Simulation summary

SevenNet-0 (machine-learned potential) predicts that ordered W0.25Mo0.75N (P-6m2, hexagonal) has a volume of the conventional unit cell (8 atoms) of 81.99 Å³.

DFT (r2SCAN) gives monoclinic Gd2O3 (C2/m) a volume of the conventional unit cell (Z = 6) of 433.9 Å³.

SevenNet-l3i5 (machine-learned potential) predicts that Hf2TaGeO8 (Pmm2, orthorhombic) has a unit cell volume of 135.8 Å³ and a number of atoms in the cell of 12.

r2SCAN+SOC gives LaTiN2 (R-3m) a unit cell volume (hexagonal axes, 12 atoms) of 155.6 Å³.

DFT-PBE gives Ni12HgAl3 (P4/mmm, tetragonal) a unit cell volume of 189.0 Å³, a number of atoms in the cell of 16 and a volume per atom of 11.81 Å³.

DFT (r2SCAN) predicts that Co4NiPt (C2/m, monoclinic) has a unit cell volume of 139.6 Å³, a number of formula units Z of 2 and a volume per atom of 11.63 Å³.

DFT (LDA) predicts that ScSbSe2Te (R3m, rhombohedral) has a unit-cell volume (hexagonal axes, 15 atoms) of 385.7 Å³.

DFT (r2SCAN) predicts that SiO2 (P6222) has a volume of the unit cell (Z = 3) of 123.0 Å³ and a volume per atom of 13.67 Å³.

rSCAN gives ordered Zr0.5Ti0.5O2 (P-4m2, tetragonal) a cell volume V (6 atoms) of 63.20 Å³.

DFT-PBEsol predicts that SnPb (Fm-3m, cubic) has a conventional cell volume (Z = 4) of 241.0 Å³.

DFT (r2SCAN) gives Cd5Mn2Fe8Ga6S28 (P1, triclinic) a cell volume (Z = 1) of 1096 Å³.

DFT (r2SCAN) gives SrAg2GaF8 (P2/m, monoclinic) a conventional cell volume (12 atoms) of 169.8 Å³ and a volume per atom of 14.15 Å³.

Stillinger-Weber (force field) gives Zn8Se2Te3S3 (Pm) a unit-cell volume of 382.7 Å³, a number of formula units Z of 1 and a volume per atom of 23.92 Å³.

r2SCAN+rVV10 predicts that NaTaWN4 (Pmn21) has a unit-cell volume of 201.7 Å³ and a number of atoms in the cell of 14.

PET-MAD-S 1.6 (machine-learned potential) gives MgCdS2 (P-4m2, tetragonal) a unit-cell volume of 95.83 Å³, a number of formula units Z of 1 and a volume per atom of 23.96 Å³.

DFT (r2SCAN) gives NaLiSr2H6 (P2_1/c, monoclinic) a conventional cell volume of 268.8 Å³, a number of atoms in the cell of 20 and a volume per atom of 13.44 Å³.

DFT-PBEsol predicts that BaSeS (Cc) has a volume of the unit cell of 361.6 Å³ and a number of formula units Z of 4.

DFT-PBEsol gives Sn2GePb (P-6m2) a volume of the unit cell of 264.7 Å³, a number of atoms in the cell of 8 and a volume per atom of 33.09 Å³.

DFT (r2SCAN) gives TiRhAl5 (P4/mmm, tetragonal) a cell volume (7 atoms) of 111.9 Å³.

DFT (r2SCAN) gives YTaON2 (Cc, monoclinic) a unit cell volume of 253.2 Å³, a number of formula units Z of 4 and a volume per atom of 12.66 Å³.

optB88-vdW predicts that Nb4SnC2P (P-6m2, hexagonal) has a conventional cell volume (Z = 1) of 119.4 Å³.

TPSS predicts that CuAl (P4_2/mmc, tetragonal) has a unit-cell volume of 106.9 Å³ and a number of formula units Z of 4.

DFT (r2SCAN) gives KZnSb (P6_3/mmc, hexagonal) a cell volume V of 186.8 Å³ and a number of atoms in the cell of 6.

DFT (r2SCAN) gives Sc6HfTa2C6N3 (P-31m, trigonal) a unit cell volume of 212.6 Å³ and a number of atoms in the cell of 18.